Simulation summary

Q: What does DFT-PBEsol give for Mn substituting for Ti in HfTiC2 (P4/mmm) (12.5% Mn)?
A: The lattice constant a is 3.158 Å, the lattice constant c is 4.445 Å, the mean distance from the doped site to its 6 nearest neighbours is 2.209 Å and the change in volume per atom is -0.670 %.